First-principles data

Calculations on Ir$_{4}$Co$_{5}$ (I4/mmm) with r2SCAN yield a ρλ product along the least favorable axis of 7.08 ×10⁻¹⁶ Ω m² and a current spin polarisation P of -3 %.

Calculations on Nb4CrRu3 (P4/mmm) with r2SCAN yield a ρλ product along the least favorable axis of 15.2 ×10⁻¹⁶ Ω m² and a current spin polarisation P of -3 %.

Calculations on Zn$_{4}$Sc$_{5}$La (P4/mmm) with r2SCAN yield a ρλ product along the least favorable axis of 34.9 ×10⁻¹⁶ Ω m².

With r2SCAN, we obtain for Hf2SnP (P63/mmc) a ρλ product along the least favorable axis of 16.8 ×10⁻¹⁶ Ω m².

Calculations on MoCu5 (P4/mmm) with r2SCAN yield a ρλ product along the least favorable axis of 12.8 ×10⁻¹⁶ Ω m².

With r2SCAN, we obtain for CoMoW$_{2}$B$_{3}$ (Cmcm) a ρλ product along the least favorable axis of 22.6 ×10⁻¹⁶ Ω m².

With r2SCAN+rVV10, we obtain for CaBi3 (P-1) a ρλ product along the least favorable axis of 73.4 ×10⁻¹⁶ Ω m².

Calculations on Al$_{7}$Ga$_{5}$ (C2/m) with r2SCAN yield a ρλ product along the least favorable axis of 7.09 ×10⁻¹⁶ Ω m².

With r2SCAN, we obtain for Cr$_{2}$HfCP (Cmcm) a ρλ product along the least favorable axis of 31.4 ×10⁻¹⁶ Ω m² and a current spin polarisation P of -28 %.

Calculations on Ru$_{5}$Nb$_{2}$HfB$_{2}$ (Cmmm) with r2SCAN yield a ρλ product along the least favorable axis of 55.0 ×10⁻¹⁶ Ω m².

With r2SCAN, we obtain for AuAgSrBa (Amm2) a ρλ product along the least favorable axis of 28.4 ×10⁻¹⁶ Ω m².

Calculations on Ga$_{4}$Au$_{3}$NiY$_{2}$ (P$\bar{4}$m2) with r2SCAN yield a ρλ product along the least favorable axis of 15.7 ×10⁻¹⁶ Ω m².

Calculations on MgCu6Zn6 (Immm) with r2SCAN yield a ρλ product along the least favorable axis of 11.2 ×10⁻¹⁶ Ω m².

With r2SCAN, we obtain for Zn$_{2}$Ni$_{2}$Sc (C2/m) a ρλ product along the least favorable axis of 15.6 ×10⁻¹⁶ Ω m².

Calculations on Al$_{10}$Ru$_{2}$Ce (Cmcm) with r2SCAN yield a ρλ product along the least favorable axis of 78.7 ×10⁻¹⁶ Ω m².

Calculations on InZnPt$_{2}$Sr (I$\bar{4}$m2) with r2SCAN yield a ρλ product along the least favorable axis of 13.9 ×10⁻¹⁶ Ω m².

Calculations on GaIn$_{6}$Mg$_{5}$ (Immm) with r2SCAN yield a ρλ product along the least favorable axis of 12.2 ×10⁻¹⁶ Ω m².

Calculations on Al$_{3}$Tb$_{2}$Si$_{2}$ (C2/m) with r2SCAN yield a ρλ product along the least favorable axis of 22.8 ×10⁻¹⁶ Ω m².

Calculations on CeSbOS2 (P21/m) with r2SCAN+rVV10 yield a ρλ product along the least favorable axis of 945 ×10⁻¹⁶ Ω m² and a current spin polarisation P of -40 %.

Calculations on AgY (Pnma) with r2SCAN yield a ρλ product along the least favorable axis of 30.4 ×10⁻¹⁶ Ω m².

With r2SCAN, we obtain for Zn$_{5}$Pt$_{2}$Y$_{4}$ (P2/m) a ρλ product along the least favorable axis of 20.3 ×10⁻¹⁶ Ω m².

With r2SCAN, we obtain for Al$_{2}$Fe$_{5}$SiB$_{2}$ (Pm) a ρλ product along the least favorable axis of 63.0 ×10⁻¹⁶ Ω m² and a current spin polarisation P of -2 %.

Calculations on MgLa$_{6}$Ca (C2/m) with r2SCAN yield a ρλ product along the least favorable axis of 31.9 ×10⁻¹⁶ Ω m².

With r2SCAN, we obtain for RhNiLa$_{4}$ (P2$_{1}$/m) a ρλ product along the least favorable axis of 21.3 ×10⁻¹⁶ Ω m².

Calculations on AgTi$_{4}$C$_{3}$ (P6$_{3}$/mmc) with r2SCAN yield a ρλ product along the least favorable axis of 20.4 ×10⁻¹⁶ Ω m² and a current spin polarisation P of 2 %.

Calculations on MgCa$_{8}$Sr$_{4}$ (C2/m) with r2SCAN yield a ρλ product along the least favorable axis of 27.6 ×10⁻¹⁶ Ω m².

With r2SCAN, we obtain for AlIn$_{2}$Y$_{6}$ (P$\bar{6}$2m) a ρλ product along the least favorable axis of 132 ×10⁻¹⁶ Ω m² and a current spin polarisation P of 36 %.

With r2SCAN, we obtain for Zn$_{6}$TaZr$_{2}$ (P6/mmm) a ρλ product along the least favorable axis of 19.4 ×10⁻¹⁶ Ω m².

With r2SCAN, we obtain for Cu$_{2}$Pt$_{5}$Ni$_{2}$ (C2/m) a ρλ product along the least favorable axis of 12.4 ×10⁻¹⁶ Ω m² and a current spin polarisation P of 22 %.

With r2SCAN, we obtain for Fe$_{8}$Zr$_{3}$Hf (R3m) a ρλ product along the least favorable axis of 16.0 ×10⁻¹⁶ Ω m² and a current spin polarisation P of 1 %.

With r2SCAN, we obtain for Au12Zn3Al (P4/mmm) a ρλ product along the least favorable axis of 10.5 ×10⁻¹⁶ Ω m².

With r2SCAN, we obtain for MnCu$_{2}$Sb (P4/mmm) a ρλ product along the least favorable axis of 17.1 ×10⁻¹⁶ Ω m².